Simulation summary

According to r2SCAN+rVV10, ScSnSbS5 (P-1) has a volume of the conventional unit cell (Z = 2) of 380.0 Å³.

According to DFT-PBEsol, Mg4Cd2STe5 (P3m1) has a volume of the conventional unit cell (Z = 1) of 298.3 Å³.

According to r2SCAN+U, Cr1 Ge1 Mo1 O6 (P4₂nm, No. 102) has a volume of the conventional unit cell of 182.3 Å³, a number of atoms in the cell of 18 and a volume per atom of 10.13 Å³.

According to DFT-r2SCAN, Ag1 F3 K2 (P3̄m1, No. 164) has a volume of the conventional unit cell of 103.4 Å³, a number of formula units Z of 1 and a volume per atom of 17.23 Å³.

According to DFT-PBEsol, Nb1 Pb4 Sc1 (I422, No. 97) has a volume of the conventional unit cell of 300.7 Å³ and a number of formula units Z of 2.

According to DFT-PBE, hexagonal WO3 (P6/mmm) has a volume of the conventional unit cell (12 atoms) of 183.7 Å³.

According to DFT-r2SCAN, RbLaTe4 (P4/nbm) has a volume of the conventional unit cell of 459.8 Å³ and a number of atoms in the cell of 12.

At the DFT-PBEsol level, O5 Ta1 V1 (I4mm, No. 107) shows a volume of the conventional unit cell (Z = 2) of 236.8 Å³.

At the rigid-ion Morse (force field) level, Ba2SrMg3O6 (C2) shows a volume of the conventional unit cell (Z = 2) of 401.7 Å³.

At the PBE+D4 level, ordered InSe₀.₅S₀.₅ (P6̄m2, No. 187) shows a volume of the conventional unit cell (8 atoms) of 220.8 Å³.

At the DFT (LDA) level, tin(IV) selenide (Ibam, No. 72) shows a volume of the conventional unit cell (12 atoms) of 348.1 Å³ and a volume per atom of 29.00 Å³.

At the SevenNet-0 (machine-learned potential) level, In2GaAlO6 (Cm) shows a volume of the conventional unit cell of 241.9 Å³ and a number of formula units Z of 2.

According to DFT-PBE, Cu1 La1 Se2 (P2₁/c, No. 14) has a volume of the conventional unit cell (Z = 4) of 377.1 Å³.

At the DFT-r2SCAN level, La4Ni2Ru (I-42d) shows a volume of the conventional unit cell (Z = 4) of 705.6 Å³.

At the DFT-PBEsol level, Cd1 Cu1 O4 V1 (Cmcm, No. 63) shows a volume of the conventional unit cell of 344.4 Å³, a number of formula units Z of 4 and a volume per atom of 12.30 Å³.

At the r2SCAN+D3(BJ) level, H3 I1 Si1 (Pmn2₁, No. 31) shows a volume of the conventional unit cell (10 atoms) of 198.3 Å³ and a volume per atom of 19.83 Å³.

According to DFT-r2SCAN, H6 Li1 Mn2 Re1 (Fm3̄m, No. 225) has a volume of the conventional unit cell (Z = 4) of 318.4 Å³.

At the DFT (LDA) level, B2 Ga1 P3 (P3m1, No. 156) shows a volume of the conventional unit cell (Z = 1) of 83.06 Å³ and a volume per atom of 13.84 Å³.

According to PET-OMat-S (machine-learned potential), Ce1 Hf1 (R3̄m, No. 166) has a volume of the conventional unit cell (hexagonal axes) of 150.0 Å³ and a number of formula units Z of 3.

According to MACE-MPA-0 (machine-learned potential), Si6 V2 W1 (C222, No. 21) has a volume of the conventional unit cell (Z = 2) of 232.2 Å³.

At the PET-OMAD-S (machine-learned potential) level, Bi1 Mg2 Sb1 Sr1 (P3m1, No. 156) shows a volume of the conventional unit cell (5 atoms) of 152.2 Å³.

At the DFT-HSE06 level, Au2 In4 Ni1 (R3̄m, No. 166) shows a volume of the conventional unit cell (hexagonal axes) of 451.8 Å³ and a number of formula units Z of 3.

According to DFT-HSE06, As2 Ba3 In2 P2 (Cm, No. 8) has a volume of the conventional unit cell of 559.6 Å³ and a number of formula units Z of 2.

At the DFT-PBEsol level, ordered Cs₀.₅Na₂.₅Bi (P3m1, No. 156) shows a volume of the conventional unit cell of 291.0 Å³, a number of atoms in the cell of 8 and a volume per atom of 36.37 Å³.

According to DFT-PBE, strontium titanium oxide (P4mm, No. 99) has a volume of the conventional unit cell of 62.01 Å³, a number of formula units Z of 1 and a volume per atom of 12.40 Å³.

At the DFT-PBEsol level, Cl3 F1 Li4 (Pm3̄m, No. 221) shows a volume of the conventional unit cell (Z = 1) of 116.3 Å³.

According to PET-OMat-S+D3(BJ) (machine-learned potential), S2 Se2 Te3 Zn7 (R3m, No. 160) has a volume of the conventional unit cell (hexagonal axes) of 1009 Å³ and a number of formula units Z of 3.

At the DFT-PBEsol level, Ir2CuZn4 (Cmmm) shows a volume of the conventional unit cell of 200.6 Å³, a number of formula units Z of 2 and a volume per atom of 14.33 Å³.

At the DFT-r2SCAN level, Au1 Ge2 Si1 Sr2 (Fmmm, No. 69) shows a volume of the conventional unit cell of 1176 Å³ and a number of formula units Z of 8.

At the DFT-r2SCAN level, Ba4 Nb2 O9 (Imm2, No. 44) shows a volume of the conventional unit cell of 519.6 Å³ and a number of formula units Z of 2.

According to SevenNet-0+D3(BJ) (machine-learned potential), Mo1 Te4 W1 (Cm, No. 8) has a volume of the conventional unit cell of 292.3 Å³ and a number of formula units Z of 2.

At the DFT-PBEsol level, Al2 Bi1 Sb1 Te4 (P2/m, No. 10) shows a volume of the conventional unit cell (8 atoms) of 217.1 Å³.